DFT results

| Formula | Symmetry | Theory | Result |
|---|---|---|---|
| KScO2 | P63/mmc | SCAN+rVV10 | cell volume V 108.3 Å³; number of formula units Z 2; volume per atom 13.54 Å³ |
| trigonal CdHg₃Zn₄Te₈ | P3m1, no. 156 | LDA | cell volume V 488.2 Å³; number of formula units Z 1 |
| YAuP2 | I-4m2 | LDA | cell volume (Z = 2) 152.0 Å³ |
| hexagonal Hf₃Rh₂Zn₃ | P-62m, no. 189 | r2SCAN | cell volume 139.9 Å³; number of atoms in the cell 8 |